Computed values

We ran DFT-r2SCAN on Rh5Si3 in Pbam, orthorhombic and found that its root mean square Fermi velocity is 2.76 10⁵ m/s, its Drude plasma frequency for E ∥ a is 3.06 eV, its ωp,b is 2.18 eV and its ħω_p,c is 3.03 eV. When HfNi in Pnma, orthorhombic is calculated with DFT-r2SCAN, the root mean square Fermi velocity is 2.49 10⁵ m/s, the Drude plasma frequency for E ∥ a is 2.85 eV, the ωp,b is 2.53 eV and the ħω_p,c is 3.12 eV. When LaAl4 in I4/mmm is calculated with DFT-r2SCAN, the root mean square Fermi velocity is 6.34 10⁵ m/s, the Drude plasma frequency for E ∥ a is 4.89 eV, the ωp,b is 4.89 eV and the ħω_p,c is 5.29 eV. When Al2GeAs in P-4m2, tetragonal is calculated with DFT-r2SCAN, the root mean square Fermi velocity is 8.61 10⁵ m/s, the Drude plasma frequency for E ∥ a is 5.09 eV, the ωp,b is 5.09 eV and the ħω_p,c is 1.50 eV. When ScZrN2 in P4/mmm is calculated with DFT-r2SCAN, the root mean square Fermi velocity is 9.43 10⁵ m/s, the Drude plasma frequency for E ∥ a is 6.55 eV, the ωp,b is 6.55 eV and the ħω_p,c is 6.50 eV. When Sc3TeSe in P2_1/m, monoclinic is calculated with DFT-r2SCAN, the root mean square Fermi velocity is 2.88 10⁵ m/s, the Drude plasma frequency for E ∥ a is 1.70 eV, the ωp,b is 2.32 eV and the ħω_p,c is 2.12 eV.